Simulation summary

Pt₂Si (diplatinum silicide) (I4/mmm)
functional: DFT-r2SCAN
G: 75 GPa
Young's modulus (Y): 203 GPa

Ac₂Si₂S₇ (P2₁/c)
functional: DFT-r2SCAN
G: 22 GPa
Young's modulus (Y): 58 GPa

Zr4Zn2O (P4/mmm)
functional: DFT-r2SCAN
G: 45 GPa
Young's modulus (Y): 121 GPa

CaScPt₂ intermetallic (P4/mmm)
functional: DFT-r2SCAN
G: 39.4 GPa
Young's modulus (Y): 105 GPa
ν: 0.33
crystal density: 10.2 g cm⁻³
bulk modulus (K): 101 GPa
universal elastic anisotropy (AU): 0.19

tetragonal LaVO4 (I41/amd)
functional: DFT-r2SCAN
G: 35 GPa
Young's modulus (Y): 95 GPa

V₅Mo intermetallic (Cmmm)
functional: DFT-r2SCAN
G: 47.2 GPa
Young's modulus (Y): 130 GPa
ν: 0.37
crystal density: 7.08 g cm⁻³
bulk modulus (K): 169 GPa
universal elastic anisotropy (AU): 1.4

RhPt₃Bi₄ intermetallic (P2/m)
functional: DFT-r2SCAN
G: 34.4 GPa
Young's modulus (Y): 94.3 GPa
ν: 0.37
crystal density: 14 g cm⁻³
bulk modulus (K): 119 GPa
universal elastic anisotropy (AU): 0.40

Co₂₁Al₂B₆ (cobalt aluminum boride) (Fm3̄m)
functional: DFT-r2SCAN
G: 93 GPa
Young's modulus (Y): 246 GPa

HfVSi (hafnium vanadium silicide) (I4/mmm)
functional: DFT-r2SCAN
G: 77.3 GPa
Young's modulus (Y): 198 GPa
ν: 0.28
crystal density: 8.95 g cm⁻³
bulk modulus (K): 150 GPa

YTiFe₄ intermetallic (F4̄3m)
functional: DFT-r2SCAN
G: 66.9 GPa
Young's modulus (Y): 169 GPa
ν: 0.26
crystal density: 6.61 g cm⁻³
bulk modulus (K): 119 GPa
universal elastic anisotropy (AU): 0.09

Mg₅V₃O₈ (magnesium vanadium oxide) (R3̄m)
functional: r2SCAN+U
G: 123 GPa
Young's modulus (Y): 298 GPa

Co3O2(BO3) (Pbam)
functional: r2SCAN+U
G: 77.4 GPa
Young's modulus (Y): 204 GPa
ν: 0.32
crystal density: 5.36 g cm⁻³
bulk modulus (K): 186 GPa
universal elastic anisotropy (AU): 1.0

TbIr₄B₄ (terbium iridium boride) (P4₂/n)
functional: DFT-r2SCAN
G: 63.6 GPa
Young's modulus (Y): 176 GPa
ν: 0.38
crystal density: 14.1 g cm⁻³
bulk modulus (K): 249 GPa

LuCa₂SbO₆ (R3̄)
functional: DFT-r2SCAN
G: 81.0 GPa
Young's modulus (Y): 206 GPa
ν: 0.27
crystal density: 6.02 g cm⁻³
bulk modulus (K): 147 GPa
universal elastic anisotropy (AU): 0.25

HfTaNb intermetallic (I4mm)
functional: DFT-r2SCAN
G: 47.5 GPa
Young's modulus (Y): 128 GPa
ν: 0.35
crystal density: 12.9 g cm⁻³
bulk modulus (K): 145 GPa
universal elastic anisotropy (AU): 0.20

ErRhB₄ (erbium rhodium boride) (Pbam)
functional: DFT-r2SCAN
G: 160 GPa
Young's modulus (Y): 388 GPa
ν: 0.21
crystal density: 8.67 g cm⁻³
bulk modulus (K): 226 GPa
universal elastic anisotropy (AU): 0.23